DFT results

Within r²SCAN+DMFT at 600 K with a fixed double counting, Lu3Fe2Si3 [Cmcm] is found to have a DMFT luminous transmittance of a 10 nm thick metallic film of 29 %, a PM-phase bandgap E_g in the DMFT calculation of optical spectra of 0.0 eV, a ratio of DMFT to DFT optical spectral weight up to 0.5 eV of 104 %, an α(5000 nm) from DMFT of 15.1 per μm, a reflectance at a wavelength of 5000 nm from dynamical mean-field theory of 71 % and a DMFT solar absorptance of a flat surface of 48 %.